DFT results

DD-RSH-CAM, as a correction to r2SCAN+rVV10 gives the Zn2BO4H (10-1) surface (P21, #4) a surface ionisation energy (DD-RSH-CAM) of 8.20 eV and a surface EA (DD-RSH-CAM) of 0.60 eV.

rSCAN gives TaNb3AsP3 (Cm) (at 10 GPa) a DOS within ~0.2 eV of EF of 0.121 states/eV per atom.